Formula  Space group  Case  experimental value  Functional  Remark  Result
LiAgTe  F-43m  -  -  r²SCAN+SOC  -  VB split-off energy 0.65 eV; VB spin splitting 0.00 meV; spin-orbit-induced spin splitting in the conduction band 0.00 meV
Au5Cu3  #123  -  -  r²SCAN  -  reflectivity (450 nm) 49 %; reflectivity (550 nm) 60 %; reflectivity (633 nm) 70 %; reflectivity (650 nm) 73 %
Ga12MgSc3  #123  -  -  r²SCAN  -  ⟨q_Bader⟩(Sc) 1.41 e; ⟨q_Bader⟩(Mg) 1.60 e; ⟨q_Bader⟩(Ga) -0.49 e
perovskite CrO3Y  -  600 K  -  r²SCAN+U  -  median free path of the heat carriers 27 nm; thermal-conductivity-weighted median phonon group velocity 3.8 km/s; median lifetime of heat-carrying phonons 5.9 ps
AsIrLa  #109  ε_biax = -2% in the (100) plane  -  vdW-DF-C09  -  N(E) within ~0.2 eV of EF 0.635 states/eV per atom
Ca6PtRh2  #71  -  -  r²SCAN  -  unscreened intraband plasma energy 2.37 eV; lowest plasmon energy 9.34 eV; −Re(ε)/Im(ε) at a wavelength of 633 nm 0.16; αs (opaque sample) 45 %; daylight transmission at 10 nm thickness 35 %; width of the hyperbolic region 0.00 eV
B2C3Th2  #58  -  -  r²SCAN  -  average interband ε₂ between 800 and 2500 nm 17
In2MoO6  #136  Mg dopant on an In site, defect formation energy minimized over growth conditions  -  r²SCAN with HSE06 band edges  further charges may be stable  charge-state +1 formation energy (EF at the VB maximum) 2.06 eV; charge-state 0 formation energy (EF at the VB maximum) 1.54 eV; charge-state -1 formation energy (EF at the VB maximum) 2.29 eV
CuK2S2Se2V  #2  temperature: 300  -  r²SCAN  -  c-axis lattice thermal conductivity at room temperature from the Boltzmann transport equation with r2SCAN 0.40 W/mK
ScZn6Zr  #187  -  -  r²SCAN  -  zz component of the Sc electric-field-gradient tensor in its principal axis system 1.11 ×10²¹ V/m²; ηQ(Sc) 0.00; magnitude of the Sc quadrupole coupling constant 5.91 MHz; highest Sc NQR frequency 1.27 MHz; zz component of the Zr electric-field-gradient tensor in its principal axis system 5.34 ×10²¹ V/m²; ηQ(Zr) 0.00
CsKAuH3  P63/mmc  -  -  r²SCAN  -  per-atom electron population of the occupied H(1s) states 1.5; mean energy of the filled hydrogen 1s states measured from the valence band edge -2.67 eV
Ca2CuNi2  #71  -  -  r²SCAN  -  formation energy -0.10 eV atom⁻¹
Sc4AuSnN  Cmcm  -  -  r²SCAN  -  unscreened intraband plasma energy 1.65 eV; minimum unscreened ħω_p over polarizations 1.52 eV; lowest plasmon energy 13.54 eV; αs (opaque sample) 52 %; daylight transmission at 10 nm thickness 26 %; width of the hyperbolic region 0.00 eV
CaGaIrSn  #12  -  -  r²SCAN  -  interband imaginary permittivity ε″ at 3 eV 11; interband imaginary permittivity ε″ at 5 eV 7.1
B35 FeGe  -  -  ordered moment = 1.67 μB (hexagonal, for Fe, 4.2 K)  optB86b-vdW  -  N(E) within ~0.4 eV of EF 0.898 states/eV per atom; spin polarisation near the Fermi level -54.95 %; maximum site-projected spin moment 1.334 μB
Nb  #70  -  -  PBEsol+DMFT  -  largest persistent d-electron local moment in the paramagnet 0.121 μB; maximum equal-time d-shell moment 1.741 μB; ratio of the quasiparticle effective mass to the band mass 1.119
3R-CuInO2  -  O 1s core level  -  HSE06  -  binding energy below the valence band edge 528.56 eV
PtAg6Au5  Immm  -  -  r²SCAN  -  per-atom electron population of the occupied Pt(5d) states 9.3; DOS-weighted average of E − EF over occupied Pt 5d states -2.33 eV; per-atom electron population of the occupied Ag(4d) states 9.9; DOS-weighted average of E − EF over occupied Ag 4d states -4.56 eV; per-atom electron population of the occupied Au(5d) states 9.8; DOS-weighted average of E − EF over occupied Au 5d states -4.32 eV
InMnPd4(010) surface  #63  -  -  RPBE  -  adsorption energy of atomic oxygen at the GGA-RPBE level 0.49 eV; RPBE adsorption energy of CO -0.90 eV; RPBE ΔΔE_ads (O − CO) 1.39 eV
AuRh2Si  #123  -  -  r²SCAN  -  unscreened intraband plasma energy 5.63 eV; minimum unscreened ħω_p over polarizations 4.42 eV; lowest plasmon energy 18.65 eV; −Re(ε)/Im(ε) at a wavelength of 633 nm 0.02; αs (opaque sample) 39 %; daylight transmission at 10 nm thickness 21 %
AuBPd4  #15  -  -  r²SCAN  -  zz component of the B electric-field-gradient tensor in its principal axis system 0.22 ×10²¹ V/m²; ηQ(B) 0.85; magnitude of the B quadrupole coupling constant 0.220 MHz; highest B NQR frequency 0.123 MHz
a-Al0.76Hf0.13Zr0.11O0.86N0.51  -  -  -  r²SCAN+rVV10  a learned potential made the glass; this method failed its lab check; its conductivities tend to be low  Allen–Feldman thermal conductivity κAF at room temperature 1.06 W/mK; α(300 K) 0.449 mm²/s
ordered AgSn0.5Ge0.5Br3  #146  -  -  r²SCAN+rVV10  -  per-atom electron population of the occupied Ag(4d) states 9.9; mean energy of the filled silver 4d states measured from the valence band edge -2.42 eV; per-atom electron population of the occupied Sn(5s) states 1.9; mean energy of the filled tin 5s states measured from the valence band edge -5.26 eV; per-atom electron population of the occupied Sn(5p) states 1.5; per-atom electron population of the occupied Ge(4s) states 1.9
La4MgAg3  Pmmm  -  -  r²SCAN  -  per-atom electron population of the occupied La(5d) states 2.4; DOS-weighted average of E − EF over occupied La 5d states -1.48 eV; per-atom electron population of the occupied La(4f) states 0.1; DOS-weighted average of E − EF over occupied La 4f states -1.23 eV; per-atom electron population of the occupied Ag(4d) states 9.7; DOS-weighted average of E − EF over occupied Ag 4d states -5.00 eV